formula  symmetry  functional  result
sodium yttrium double molybdate (NaYMo2O8)  #89  r²SCAN  net magnetic moment 0.00 μB/formula unit
CsCl-type ScZn  -  PBEsol  total spin moment 0.00 μB per formula unit